With r2SCAN with HSE06 band edges, we obtain for Ge at a substitutional site in Si-I (in the growth limit that most favours this defect) a formation energy (charge 0, Fermi level at VBM) of 0.06 eV.
Calculations on LaCoGeN (P4/nmm, #129) with PBEsol yield a calculated E_gap of 0.00 eV.
With HSE06, we obtain for ordered Ta₀.₅Nb₀.₅W₃ (P4/mmm, #123) a DOS within ~0.2 eV of E_F of 0.300 states/eV per atom, a VRH shear modulus G of 128.7 GPa, an aggregate Young's modulus Y (VRH) of 337.3 GPa, an elastic constant C11 of 461.7 GPa, an elastic constant C12 of 243.6 GPa and an elastic constant C13 of 187.9 GPa.
Calculations on PdAs₄ (P2₁/c, #14) with r²SCAN yield a B_0 of 80 GPa.